## Fe3Co (Pmma)
r²SCAN results
g(E_F): 0.33 per eV per atom

## ZrTiW4 (#216)
r²SCAN results
g(E_F): 0.38 per eV per atom